First-principles data

Calculations on Sr2V3O8 (C2/m) with Meep, on r2SCAN+U with the gap of HSE06 yield an ER of the wire-grid polarizer (WGP) at 365 nm of 3.4 dB and a wire grid polarizer transmission (365 nm) of 86 %.
With Meep, on r2SCAN, we obtain for In4C3 (R-3m) an ER of the wire-grid polarizer (WGP) at 365 nm of 39.2 dB and a wire grid polarizer transmission (365 nm) of 63 %.